{"formula": "TiPN3", "sg": "Amm2", "case": "600 K", "xc": "r2SCAN", "phonon frequency at which cumulative κ_lat reaches 50% of the total [cm-1]": 170, "phonon frequency at which cumulative κ_lat reaches 90% of the total [cm-1]": 520}